Simulation summary

MgHgTe2 [#160] by DFT-r2SCAN -> net spin moment 0.00 Bohr magnetons per atom
NaZnAs [#62] by DFT-r2SCAN -> net spin moment 0.00 Bohr magnetons per atom
nickel bromide [#166] by r2SCAN+U+rVV10 -> net spin moment 0.00 Bohr magnetons per atom
Sr4PdZn [C2/c] by DFT-r2SCAN -> net spin moment 0.07 Bohr magnetons per atom